rhombohedral lanthanum yttrium phosphide (La5Y3P8) (R-3m, No. 166) by r2SCAN+rVV10 => real part of the relative permittivity at 633 nm 8.1, absorptive part ε2 of the complex permittivity for 633 nm light 8.9
GaAl7N8 (Cmmm), +2% biaxial strain in the (001) plane by PET-OMat-S (machine-learned potential) => ΔE vs. the undeformed cell 13.17 meV/atom, average in-plane stress (tensile positive) 11.95 GPa